DFT results

r²SCAN gives trigonal strontium palladium zinc phosphide Sr3Pd2Zn2P4 (space group P-3m1, No. 164) an E_above_hull of 1 meV per atom, a cohesive energy per atom of 3.72 eV atom⁻¹, a total density of states (TDOS) at E_F of 0.22 per eV per atom, a bare Sommerfeld coefficient of 5.6 mJ/(mol K²) and a crystal density of 5.16 g/cm3. r²SCAN gives monoclinic Mg-In-Ga compound Mg2In3Ga4 (space group C2/c, No. 15) an E_above_hull of 115 meV per atom, a cohesive energy per atom of 2.43 eV atom⁻¹, a total density of states (TDOS) at E_F of 0.37 per eV per atom, a bare Sommerfeld coefficient of 7.92 mJ/(mol K²) and a crystal density of 5.79 g/cm3.